Simulation summary

With DFT-HSE06, we obtain for K2Ga2Te3 in C2/m a theoretical direct gap Eg^dir of 1.80 eV.